First-principles data

compound; symmetry; functional; result
C16H7CuN9; P-1, #2; r²SCAN+rVV10; "energy above the ground-state hull 340 meV per atom; energy of cohesion 5.45 eV/atom; crystallographic density D_x 1.72 g cm⁻³"
Mn2O6Ti; C2/m, #12; r²SCAN+U+rVV10; "energy above the ground-state hull 128 meV per atom; crystallographic density D_x 4.36 g cm⁻³"
Cl8H2KNp; P-1, #2; r²SCAN+rVV10; "energy above the ground-state hull 11 meV per atom; energy of cohesion 3.29 eV/atom; crystallographic density D_x 3.05 g cm⁻³; formation enthalpy with spin-orbit coupling -1.554 eV/atom"
C14H20N2S2; P-1, #2; r²SCAN+rVV10; "energy above the ground-state hull 142 meV per atom; energy of cohesion 4.55 eV/atom; crystallographic density D_x 1.37 g cm⁻³"